Calculated properties

[r²SCAN+rVV10] NpNa3Ge2Te6 [C2/m]: occupation n_5s per Te atom = 1.7, Te 5s-band center vs. E_F (occupied states) = -10.49 eV, occupation n_5p per Te atom = 4.5, Te 5p-band center vs. E_F (occupied states) = -1.87 eV